Computed values

Y3Ru4Zn2Sn5 [Immm] by r²SCAN => electron velocity at the Fermi level 3.62 10⁵ m/s
Y3TcRuSi3 [Cmc21] by r²SCAN => electron velocity at the Fermi level 2.85 10⁵ m/s